DFT results

| formula | space group | functional | remark | result |
|---|---|---|---|---|
| TiTe3 (titanium telluride) | No. 11 | r²SCAN+D3(BJ) | - | unit cell volume 215.9 Å³; number of atoms in the cell 8 |
| MgSiS3 | No. 148 | DFT (LDA) | - | unit-cell volume (hexagonal axes, 30 atoms) 515.6 Å³ |
| Mg3Au4Zn | P4/mmm | DFT-PBEsol | - | unit cell volume (8 atoms) 134.3 Å³; volume per atom 16.78 Å³ |
| In4SnSb (indium tin antimonide) | No. 99 | DFT-HSE06 | - | volume of the unit cell 167.4 Å³; number of formula units Z 1; volume per atom 27.91 Å³ |
| MgCrF6 (magnesium chromium fluoride) | No. 149 | PET-OMat-S (machine-learned potential) | - | unit cell volume 95.45 Å³; number of atoms in the cell 8; volume per atom 11.93 Å³ |
| RuAl2B2 (ruthenium aluminum boride) | No. 127 | optB86b-vdW | - | cell volume 104.1 Å³; number of formula units Z 2 |
| AlInGa2Sb4 | Pm | MACE-MPA-0 (machine-learned potential) | - | unit cell volume 250.2 Å³; number of atoms in the cell 8 |
| MnBi2Te4 | R-3m | PET-OMat-S+D3(BJ) (machine-learned potential) | - | unit-cell volume (hexagonal axes, 21 atoms) 643.6 Å³ |
| intermetallic Ta2WMo | No. 71 | SevenNet-0 (machine-learned potential) | - | conventional cell volume 136.2 Å³; number of atoms in the cell 8 |
| Ca2MgNi2O6 | Amm2 | DFT-PBEsol | - | unit cell volume 484.0 Å³; number of formula units Z 4 |
| Rb2CdCl4 (rubidium cadmium chloride) | No. 139 | PET-MAD-S 1.6 (machine-learned potential) | - | volume of the unit cell 441.5 Å³; number of atoms in the cell 14 |
| intermetallic Zr2IrAuSn2 | No. 160 | DFT-PBEsol | - | cell volume (hexagonal axes) 387.8 Å³; number of atoms in the cell 18 |
| Fe3GeH | Pm-3m | DFT-PBE | - | volume of the unit cell 49.20 Å³; number of formula units Z 1 |
| intermetallic W2CoIr3 | No. 166 | SevenNet-0 (machine-learned potential) | not the ground state | cell volume (hexagonal axes, Z = 3) 268.2 Å³; volume per atom 14.90 Å³ |
| BaSe2 (barium selenide) | No. 15 | PET-OMAD-S (machine-learned potential) | - | volume of the conventional unit cell (Z = 4) 378.5 Å³ |
| L21 AlFe2V | - | DFT-PBEsol | - | unit-cell volume 179.4 Å³; number of atoms in the cell 16 |
| intermetallic MnAl5 | No. 140 | DFT-r2SCAN | - | unit cell volume (24 atoms) 391.7 Å³ |
| Y2C (yttrium carbide) | No. 164 | PET-OMat-S (machine-learned potential) | - | unit cell volume 69.66 Å³; number of formula units Z 1 |
| GaAlInScO6 | No. 146 | MACE-MPA-0 (machine-learned potential) | - | conventional cell volume (hexagonal axes) 326.5 Å³; number of formula units Z 3; volume per atom 10.88 Å³ |
| KAc(NH2)4 | C2/c | DFT-r2SCAN | - | unit cell volume 719.0 Å³; number of formula units Z 4; volume per atom 12.84 Å³ |
| BeHg4Te5 (beryllium mercury telluride) | No. 82 | mBEEF | - | unit cell volume 634.4 Å³; number of atoms in the cell 20; volume per atom 31.72 Å³ |
| Nb6PdGa | P-3 | DFT-PBEsol | - | volume of the unit cell 402.8 Å³; number of atoms in the cell 24 |
| MgCu5O6 (magnesium copper oxide) | No. 8 | MACE-MPA-0 (machine-learned potential) | - | cell volume V (Z = 2) 281.2 Å³ |
| PtCoGeSi | Pmn21 | DFT-PBEsol | - | unit cell volume (8 atoms) 110.6 Å³; volume per atom 13.82 Å³ |
| BaMgO2 (barium magnesium oxide) | No. 63 | DFT-r2SCAN | - | unit cell volume (Z = 4) 251.8 Å³ |
| TcTiBa4Li2O6F6 | No. 139 | r²SCAN+rVV10 | - | conventional cell volume (40 atoms) 516.4 Å³; volume per atom 12.91 Å³ |
| ZnO (zinc oxide) | No. 129 | PBEsol+D3 | - | unit cell volume 48.48 Å³; number of atoms in the cell 4 |
| wulfenite (MoPbO4) | - | PET-OMAD-S (machine-learned potential) | - | cell volume V 353.5 Å³; number of atoms in the cell 24 |
| In2AsBi | No. 122 | LAK | - | volume of the conventional unit cell (Z = 4) 567.1 Å³; volume per atom 35.45 Å³ |
| intermetallic Ru2Ir2Co | No. 71 | DFT-PBEsol | - | unit cell volume 130.5 Å³; number of atoms in the cell 10 |
| Ca2MgTe3 (calcium magnesium telluride) | No. 71 | SevenNet-l3i5 (machine-learned potential) | - | unit cell volume 369.5 Å³; number of formula units Z 2 |
| intermetallic HgZn8 | No. 139 | DFT-HSE06 | - | unit-cell volume (18 atoms) 290.5 Å³ |